Computed values

MACE-MPA-0 (machine-learned potential) predicts that CoFeB2 (Amm2) has a unit cell volume (8 atoms) of 62.43 Å³.